DFT results

At the r²SCAN+rVV10 shifted to the HSE06 gap level, Ga2Se3 (P6122) shows a theoretical onset above band gap of 0.48 eV, an onset of direct absorption at 10 per μm of 3.22 eV, a direct absorption at 589 nm of 0.00 per μm and an efficiency of an ideal solar cell 0.5 μm thick by direct absorption of 11.1 %.